monoclinic O2Zr, substitutional nitrogen on the oxygen site adjacent to substitutional nitrogen on the oxygen site by r2SCAN meta-GGA → metastable donor level (+/0) above Ev 2.17 eV, metastable acceptor level (0/-) above Ev 2.34 eV, metastable double acceptor level (-/2-) above Ev 1.21 eV
Mg4ZrN4 in P-1, Co on Zr's site, in the growth that favours it most by r2SCAN with HSE06 band edges → formation energy (EF = Eg/2) 2.06 eV